We ran r²SCAN+rVV10 on the random-alloy phase of Mo0.65Zr0.35Se2 in R3m and found that its mean absolute spin magnetic moment within Mo atomic spheres is 0.19 Bohr magnetons.
When the random-alloy phase of YV0.25Al0.75O3 in Pnma is calculated with r²SCAN+U, the mean absolute spin magnetic moment within V atomic spheres is 1.48 Bohr magnetons.
We ran r²SCAN+U on the random-alloy phase of LaV0.25Cr0.75O3 in Pnma and found that its mean absolute spin magnetic moment within Cr atomic spheres is 2.36 Bohr magnetons and its mean absolute spin magnetic moment within V atomic spheres is 1.45 Bohr magnetons.